Within r²SCAN+rVV10, SrEuAu<sub>2</sub>Sb<sub>2</sub> (space group No. 164) is found to have an electronic density of states at the Fermi level N(E<sub>F</sub>) of 0.11 per eV per atom. A (107)-oriented surface of Th<sub>2</sub>Zr<sub>2</sub>Ir (space group No. 139) was studied in r2SCAN, where its surface energy σ equals 1.17 J/m2. Interstitial O in amorphous GeO2 (mean over sites, Fermi level at the valence band's top, against O2 molecules) was studied in r2SCAN (remark: the same calculation in HSE06 failed its lab check; a learned potential made the glass), where its formation energy of the +1 charge state equals 0.34 eV, its formation energy of the 0 charge state equals 1.06 eV, its formation energy of the -1 charge state equals 3.63 eV and its formation energy of the -2 charge state equals 5.74 eV. Within r2SCAN, Th<sub>2</sub>CoAu (space group No. 11) is found to have a thorium 6d density of states at the Fermi energy per eV per thorium atom of 0.72, a thorium 5f density of states at the Fermi energy per eV per thorium atom of 0.19, a cobalt 3d density of states at the Fermi energy per eV per cobalt atom of 0.40 and a gold 5d density of states at the Fermi energy per eV per gold atom of 0.052. Ca2Ge2Si (space group C2/m) was studied in r2SCAN, where its intensity reflection coefficient at 450 nm equals 42 %, its intensity reflection coefficient at 550 nm equals 40 %, its intensity reflection coefficient at 633 nm equals 41 % and its intensity reflection coefficient at 650 nm equals 40 %. Within r2SCAN, TaNiRuIr (space group No. 47) is found to have a NN Ni–Ir separation of 2.66 Å and a NN Ta–Ru separation of 2.66 Å. Within r²SCAN+rVV10, BaGaAlSe<sub>4</sub> (space group No. 125) is found to have an E<sub>hull</sub> of 6 meV/atom, a crystal binding energy relative to isolated atoms of 4.22 eV/atom and a ρ of 4.56 g cm⁻³. Within r2SCAN, Co<sub>2</sub>FeSi (space group No. 123) is found to have an unscreened Drude plasma energy of 5.72 eV, a lowest plasmon energy of 19.35 eV, a fraction of incident sunlight absorbed by an opaque specimen of 44 %, a VLT (10 nm film) of 19 %, an energy width ΔE of the hyperbolic window of 0.00 eV and an average interband ε₂ between 800 and 2500 nm of 17. HfZrCoNi (space group Amm2) was studied in r2SCAN (remark: metallic, and in good metals electrons carry most of the heat), where its K/G equals 3.94, its compressional wave velocity equals 4.45 km s⁻¹, its transverse wave speed c<sub>T</sub> equals 1.94 km s⁻¹, its mean sound velocity v<sub>m</sub> equals 2.19 km s⁻¹, its Debye temperature T<sub>D</sub> equals 258 K and its minimum lattice contribution to the thermal conductivity equals 0.73 W/(m K). When CsICl2 (R-3m) is measured, the refractive index is 1.611 (at 589 nm, in the basal plane). Within PBEsol, CsICl<sub>2</sub> (cesium dichloroiodide) (space group No. 194) is found to have an average high-frequency dielectric constant of 2.491, a static refractive index n(0) averaged over directions of 1.578 and a birefringence Δn (n<sub>e</sub> − n<sub>o</sub>) of 0.386. Within PET-OMAD-S (machine-learned potential), TiRhCu<sub>2</sub> (space group No. 139) is found to have an elastic stiffness coefficient c<sub>44</sub> of 104.6 GPa, a Poisson's ratio ν<sub>H</sub> in the Hill approximation of 0.317, a polycrystalline longitudinal elastic wave velocity v<sub>l</sub> of 5.504 km s⁻¹, a transverse elastic wave velocity in the polycrystal of 2.849 km s⁻¹ and a Debye characteristic temperature from elastic data of 406.1 K. Within r2SCAN, Zr<sub>2</sub>VPt<sub>9</sub> (space group No. 123) is found to have an electronic density of states at the Fermi level N(E<sub>F</sub>) of 0.37 per eV per atom.